Calculated properties

Compound; Symmetry; Method; Result
InCu4La; No. 65; r²SCAN; "unit cell volume 209.1 Å³; number of formula units Z 2"
NbTaZr; No. 156; TM; volume of the unit cell (3 atoms) 57.74 Å³
CaBe2Ge2; I4/mmm; r2SCAN+rVV10; unit cell volume (Z = 2) 158.7 Å³
PbCuHf; No. 62; GGA-PBEsol; unit cell volume (12 atoms) 227.4 Å³
GaAlP2; P3m1; GFN1-xTB (tight binding); "unit cell volume 263.5 Å³; number of formula units Z 3; volume per atom 21.96 Å³"
ordered Hg0.6Cd0.4Te; No. 156; r2SCAN+rVV10; "volume of the unit cell 2081 Å³; number of atoms in the cell 60; volume per atom 34.69 Å³"
Cu2CaSi; No. 166; r²SCAN; volume of the unit cell (hexagonal axes, Z = 3) 214.7 Å³
Pb3GaIn2Zn2Sr2; No. 5; rev-vdW-DF2; cell volume (Z = 2) 577.4 Å³
HfF2Br2; No. 65; PET-OMAD-S+D3(BJ) (machine-learned potential); "cell volume (10 atoms) 269.7 Å³; volume per atom 26.97 Å³"
Ge2BiSb3Te8; No. 6; rev-vdW-DF2; "unit-cell volume (Z = 1) 441.9 Å³; volume per atom 31.57 Å³"
rock-salt potassium fluoride; -; PET-OMat-S (machine-learned potential); "unit-cell volume 159.4 Å³; number of formula units Z 4; volume per atom 19.92 Å³"
KAg2AlF6; R-3; r²SCAN; "cell volume V (hexagonal axes, Z = 3) 429.6 Å³; volume per atom 14.32 Å³"
InNi4Zr; No. 216; r2SCAN+rVV10; "volume of the conventional unit cell 320.7 Å³; number of atoms in the cell 24"
Cd3S2Te; No. 160; Stillinger-Weber (force field); "cell volume (hexagonal axes) 496.6 Å³; number of formula units Z 3"
orthorhombic copper germanium selenide; -; LDA; "cell volume 245.6 Å³; number of formula units Z 2"
ZrSSe; No. 156; PBE+D3(BJ); "volume of the conventional unit cell 345.9 Å³; number of formula units Z 5"
Rb4Pb3P4S15; P1; r²SCAN; unit cell volume (26 atoms) 766.5 Å³
cadmium tin diarsenide; No. 43; PET-MAD-S 1.6 (machine-learned potential); "cell volume V 907.8 Å³; number of formula units Z 8"
galena (lead sulphide); -; r²SCAN; cell volume (8 atoms) 211.8 Å³
ordered Na0.5Li0.5TaO3; No. 38; GGA-PBE; volume of the unit cell (20 atoms) 252.4 Å³
Zn7MgO8; No. 8; PBE+D3(BJ); "conventional cell volume 385.6 Å³; number of formula units Z 2"
CrBaLi2O4; No. 121; OFR2; "volume of the unit cell (16 atoms) 204.4 Å³; volume per atom 12.78 Å³"
AlAgSiTe4; No. 82; r2SCAN+rVV10; cell volume V (14 atoms) 424.9 Å³
tiemannite (mercury(II) selenide); -; PET-MAD-S 1.6 (machine-learned potential); "conventional cell volume 238.4 Å³; number of atoms in the cell 8; volume per atom 29.80 Å³"